- Ti$_{3}$VCrN$_{5}$ [#160], ε$_{biax}$ = +2% in the (0001) plane: PET-OMat-S (machine-learned potential) strain energy 10.71 meV/atom, mean in-plane stress (negative in compression) 9.208 GPa
- LaTiB$_{4}$ [#191]: DFT (r2SCAN) reflectivity for light of wavelength 450 nm 51 %, reflectivity for light of wavelength 550 nm 53 %, reflectivity for light of wavelength 633 nm 52 %, reflectivity for light of wavelength 650 nm 53 %
- periclase (MgO), $\mathrm{B_{Mg}}$-$\mathrm{Sc_{Mg}}$: hybrid DFT (HSE06) μ$_{spin}$(q = +2) 0 μB, μ$_{spin}$(q = +1) 1 μB, μ$_{spin}$(q = 0) 0 μB, μ$_{spin}$(q = -1) 1 μB
- Ag$_{2}$MgBr$_{4}$ [#121]: DFT (r2SCAN) r2SCAN-calculated gap in the absence of spin-orbit effects 2.67 eV
- M'-HoTaO$_{4}$, calculated at 600 K: DFT (r2SCAN) lattice thermal conductivity 3.6 W/m·K, lattice thermal conductivity κ$_{l}$ in the absence of isotopic disorder 3.6 W/m·K, lattice thermal conductivity of a polycrystal with 100 nm grains 2.9 W/m·K, thermal diffusivity of the lattice 1.1 mm²/s, C$_{V}$ per unit volume 3.16 MJ/(m³ K), specific-heat-weighted anharmonic phonon linewidth in percent of frequency 4.2
- Ca3Ag2Al7 [R-3m]: DFT (r2SCAN) ⟨V$_{Bader}$⟩(Ca) 14.5 Å^3, ⟨V$_{Bader}$⟩(Ag) 25.8 Å^3, ⟨V$_{Bader}$⟩(Al) 21.0 Å^3
- α-MnS: a symmetry test for piezoelectricity maximum thickness-extensional electromechanical coupling k_t² 0.0 %, piezoelectric charge coefficient d$_{33}$ along the direction of its maximum 0.0 pC/N, abs(d$_{33}$) 0.0 pC/N, maximum longitudinal piezoelectric constant e$_{33}$ 0.00 C/m², highest e$_{31}$,f of a substrate-clamped film 0.00 C/m², highest longitudinal piezoelectric g constant 0.0 mV m/N
- HgMgSe2 [R3m]: DFT (r2SCAN) lowest zone-centre optic mode frequency (negative when imaginary) 33.17 1/cm
- ScCr$_{2}$B$_{6}$ [#191]: DFT (r2SCAN) Re ε$_{r}$ at 633 nm wavelength 4.3, Im(ε) at 633 nm 19
- ZnGeO$_{3}$ ilmenite: Boltzmann equation in the hybrid HSE06 proportion of lattice thermal conductivity due to interband phonon tunnelling at 300 K (Boltzmann transport, HSE06) 4.26 %, κ$_{ph}$ anisotropy ratio (max/min, 300 K, HSE06-BTE) 1.59, κ$_{L}$ along the lowest-κ$_{L}$ direction (HSE06, 300 K) 6.38 W/m·K, avg. phonon linewidth/frequency (300 K, BTE, HSE06) 1.85 %, average κ$_{L}$ at 300 K (HSE06, BTE) 8.91 W/m·K
- HgCdSeS [R3m]: r2SCAN+rVV10 (remark: may be too low, without LO-TO splitting) phonon cutoff frequency 280 1/cm
- ZnC$_{4}$N$_{2}$H$_{4}$I$_{2}$ [#11]: r2SCAN+rVV10 bulk modulus K 12 GPa
- Cs2NaLi2Br5 [P1], -3% uniaxial strain along [100]: DFT-PBEsol distance from cesium to the furthest atom in its first coordination sphere 3.653 Å, ⟨ε$_{⊥}$⟩ 0.996 %
- V3Cr2Ga3 [Imm2]: DFT (r2SCAN) formation enthalpy -0.14 eV per atom
- Ti$_{2}$NiRuSb$_{2}$ [#122], p-type conduction: HSE06+SOC maximum PF/τ at 300 K with a Seebeck coefficient of at least 100 μV/K in magnitude 15 ×10¹⁰ W/(m K² s)
- Mn5(PO4)2(P2O7)2 [P21/c]: r2SCAN+U P–O nearest-neighbor distance 1.49 Å, Mn–O nearest-neighbor distance 1.87 Å